cubic inverse perovskite Sr3GeO by HSE06 → unit-cell volume (5 atoms) 128.6 Å³, volume per atom 25.72 Å³